Simulation summary

## Mo3Zn2O8 [No. 186]
r²SCAN+U results
magnetic moment: 0.00 μB/atom

## Ta4CrFe3 [P4/mmm]
PBEsol+DMFT results
maximum PM-phase persistent d-shell moment: 0.851 μB
largest instantaneous d-shell moment m_inst: 1.840 μB
quasiparticle mass renormalisation: 1.786

## ordered Sc3Ga0.25Al0.75 [No. 123]
DFT-LDA results
near-Fermi-level density of states (DOS, window half-width ≈ 0.4 eV): 1.275 states/eV per atom

## KH4WNS4 [No. 82]
rev-vdW-DF2 results
elastic tensor component C33: 28.46 GPa
elastic tensor component C44: 2.37 GPa
Poisson's ratio (Voigt–Reuss–Hill average): 0.353

## Ti2GaB2 [Cmmm]
r2SCAN meta-GGA results
interband imaginary permittivity ε″ at 3 eV: 16
interband imaginary permittivity ε″ at 5 eV: 13

## calcium orthogermanate (Ca2GeO4) [No. 62], inner-shell 3d electrons of Ge atoms, reference: germanium, in space group 227
r2SCAN meta-GGA results
core-electron binding energy (CEBE) measured from the VB top: 28.02 eV
XPS chemical shift: -1.34 eV
initial-state contribution to the binding energy shift: -2.67 eV
core-hole screening contribution to the binding energy shift: 1.34 eV

## CrSrC [No. 129]
r²SCAN+rVV10 results
real dielectric function ε_1(633 nm): 0.34
ε_2 at 633 nm: 9.3

## ZnLiKS2 [No. 119]
r²SCAN+rVV10 results
κ_L along a at room temperature (BTE, r2SCAN): 4.31 W/(m·K)
component of the lattice thermal conductivity tensor along b at room temperature (DFT-r2SCAN, BTE): 4.31 W/(m·K)
κ_L along c at room temperature (r2SCAN-BTE): 1.75 W/(m·K)
phonon MFP at 50% of cumulative κ_L at room temperature from the Boltzmann transport equation with r2SCAN: 21.7 nm
isotope-pure κ_ph at room temperature, averaged over directions (BTE, r2SCAN): 3.53 W/(m·K)
proportion of heat-carrying phonon scattering due to four-phonon interactions in an r2SCAN BTE calculation at room temperature: 19.8 %

## FeVO4·H2O [No. 2]
r²SCAN+U results
one-dimensional r.m.s. amplitude of vibration of iron atoms at 298 K: 0.078 angstrom
one-dimensional r.m.s. amplitude of vibration of vanadium atoms at 298 K: 0.072 angstrom
one-dimensional r.m.s. amplitude of vibration of oxygen atoms at 298 K: 0.106 angstrom
one-dimensional r.m.s. amplitude of vibration of hydrogen atoms at 298 K: 0.190 angstrom

## YScIn2N4 [P4mm]
r²SCAN+D3(BJ)-ATM results
enthalpy of formation: -1.03 eV atom⁻¹

## MgMn2P2O8F2 [P-1], neutral O vacancy (site 4 of 4), 30-atom cell
DFT-LDA results
calculated widest DOS gap near the Fermi level E_F: 0.498 eV
calculated E_LUMO − E_HOMO: 0.498 eV

## IrYSeS2 [No. 62], gap: HSE06, wavelength: 800, thickness: 500
r²SCAN with independent particles and HSE06's gap results
variation of the optical absorption onset with polarisation: 0.10 eV
abs. coeff. (800 nm): 0.00 per μm
theoretical maximum solar cell efficiency for a film 500 nm thick: 21.0 %
ε_∞ (IPA): 11.29

## RaCmCl5 [No. 15]
r²SCAN+rVV10 results
absolute local spin moment on curium including SOC: 6.55 μB
total spin magnetic moment with spin-orbit coupling: 6.84 μB per formula unit

## AlNi9Si2 [No. 123]
r2SCAN meta-GGA results
perceptual lightness L*: 86
color coordinate a*: -1
yellowness (b*): 3
C*: 3

## MoBaSe4 [No. 88]
SCAN results
calculated E_gap: 0.79 eV

## Ta2CO [No. 123]
RPA@r²SCAN results
remark: doubtful: the cell and its end members may not have kept one structure
ΔH_mix relative to TaC (Fm-3m) and TaO (Fm-3m): -62.19 meV atom⁻¹

## BiScPb2O6 [No. 148], uniaxial strain ε = +0.75% along [0001]
optPBE-vdW results
remark: doubtful
direction-averaged hole mass m_h (harmonic mean): 1.615 m_0

## gallium(III) sulfide (Ga2S3) [No. 109]
r²SCAN+rVV10 and r²SCAN results
max. longitudinal piezo coefficient e: 0.12 C m⁻²
highest longitudinal piezoelectric charge constant d: 1.8 pC/N
maximum shear piezoelectric response d_shear: 3.8 pC/N
absolute value of the hydrostatic piezoelectric modulus d_h: 1.5 pC/N
maximum g_33 over all directions: 27.9 mV m/N
maximum k_t²: 0.3 %

## YYbS3 [No. 63]
HSE06 hybrid DFT results
maximum absolute site-projected moment within Yb spheres: 0.97 μB

## Sc5Al2Te2 [Cmce]
r2SCAN meta-GGA results
bulk resistivity times mean free path along the axis where the product is largest: 47.1 ×10⁻¹⁶ Ω m²
current spin polarization: 22 %

## Rh6MnTa [No. 123]
r2SCAN meta-GGA results
elastic constant C11: 455 GPa
elastic constant C12: 102 GPa
elastic constant C13: 190 GPa
elastic constant C33: 376 GPa
elastic constant C44: 176 GPa
elastic constant C66: 91.8 GPa

## film of Cu(110) [Fm-3m] on Ni(110) [Fm-3m], fit 3
r²SCAN+rVV10 results
interfacial work of separation: 4.86 J/m2
shortest interatomic distance across the interface: 2.48 angstrom
contact potential difference Φ(Cu) − Φ(Ni): 0.226 eV

## HP-bismuth oxide, (10-10) plane strained biaxially by +1.6%
r2SCAN meta-GGA results
calculated E_gap: 2.14 eV
lab value: Bi2O3 (phase not stated): band gap 2.8 eV (n-type)

## Al4Zn4Ag3 (100) [No. 2], thickness t = 4.7 Å
HSE06 hybrid DFT results
near-Fermi-level density of states (DOS, window half-width ≈ 0.2 eV): 0.278 states/eV per atom

## Tl3CO3F [No. 176]
r2SCAN meta-GGA results
distance to the convex hull: 6 meV atom⁻¹
cohesive energy E_c: 4.29 eV atom⁻¹
crystal density: 7.82 g/cm^3
E_form (SOC): -1.320 eV atom⁻¹

## Al3ZnBa [No. 107]
r2SCAN meta-GGA results
Zn–Al nearest-neighbor distance: 2.67 angstrom
Ba–Al nearest-neighbor distance: 3.41 angstrom

## VCu3SSe3 [No. 160]
DFT (PBEsol) results
lowest ω_opt(Γ) (< 0 if imaginary): 76.30 cm-1
⟨ε_∞⟩: 8.562
direction-averaged n(0): 2.926

## Bi2Se [No. 164]
r²SCAN+D4 results
crystal density: 8.58 g/cm^3
signed distance to the hull of all other phases (positive above): 7 meV atom⁻¹
electronic density of states at the Fermi level N(E_F): 0.05 per eV per atom

## VMnF4 [No. 14]
r²SCAN+U results
mean combined spin moment of each Mn atom and the polarization it induces: 5 μB
mean combined spin moment of each V atom and the polarization it induces: 3 μB

## Cu20Nb30Ni20Ti15Zr15 glass
r2SCAN meta-GGA results
remark: a learned potential made the glass
volumetric mass density: 7.65 g/cm^3

## AuSb2O6 [No. 136]
r2SCAN meta-GGA results
calculated band gap including spin-orbit coupling: 0.00 eV

## beta-silicon carbide, Ge on the C site (Ge_C), under the most favorable growth conditions for the defect
r²SCAN with HSE06 band edges results
remark: further charges may be stable
formation energy at the VBM for charge state +1: 3.52 eV
formation energy at the VBM for charge state 0: 4.19 eV